Computed values

Q: What does r²SCAN give for pre-perovskite PbTiO3?
A: The volume of the conventional unit cell (Z = 8) is 589.4 Å³ and the volume per atom is 14.73 Å³.

Q: What does r2SCAN+rVV10 give for CuHgInTe3 (I-42d, #122)?
A: The volume of the unit cell is 1506 Å³ and the number of formula units Z is 8.

Task: estimate the EAM (force field) result for Ti2AgCu (P4mm) (remark: doubtful: it relaxed to a cell whose proportions differ from the given one's by over 8%).
Answer: volume of the unit cell (Z = 1) 65.72 Å³

Q: What does GGA-PBE give for Li2Mn3F12 (C2, #5)?
A: The volume of the conventional unit cell is 386.6 Å³ and the number of formula units Z is 2.

Q: What does r²SCAN give for W5Te8 (C2/m)?
A: The volume of the unit cell (Z = 2) is 627.1 Å³.

Task: estimate the MACE-MPA-0 (machine-learned potential) result for YTaO4 (Pmn21).
Answer: unit cell volume 155.4 Å³ and number of atoms in the cell 12

Task: estimate the SevenNet-0 (machine-learned potential) result for Sn4SSe2Te (Cmmm, #65).
Answer: conventional cell volume 451.2 Å³ and number of formula units Z 2

Q: What does DFT-LDA give for Ba2Sr3Ca (Amm2, #38)?
A: The volume of the conventional unit cell (Z = 2) is 581.5 Å³.

Q: What does r²SCAN give for La2In3 (Fdd2, #43)?
A: The volume of the unit cell (Z = 8) is 1195 Å³.

Q: What does GGA-PBEsol give for SnSi2 (Imma, #74)?
A: The unit cell volume is 288.6 Å³, the number of atoms in the cell is 12 and the volume per atom is 24.05 Å³.

Q: What does PBE+D3(BJ) give for InGaS2 (R3m)?
A: The volume of the conventional unit cell (hexagonal axes) is 284.6 Å³ and the number of formula units Z is 3.

Task: estimate the rev-vdW-DF2 result for SnSb2Te4 (R-3m, #166).
Answer: cell volume V (hexagonal axes, 21 atoms) 684.1 Å³

Q: What does GGA-PBE give for pyrite-type PtSb2 (Pa-3)?
A: The volume of the conventional unit cell (Z = 4) is 280.6 Å³.

Q: What does PET-OMat-S (machine-learned potential) give for ThNi2Si2 (I4/mmm)?
A: The unit-cell volume is 158.7 Å³ and the number of formula units Z is 2.

Q: What does r2SCAN+rVV10 give for 1T-PtS2 (P-3m1)?
A: The cell volume V is 56.05 Å³ and the number of formula units Z is 1.

Task: estimate the B3LYP result for Nb5Si3 (I4/mcm, #140).
Answer: unit cell volume (Z = 4) 525.1 Å³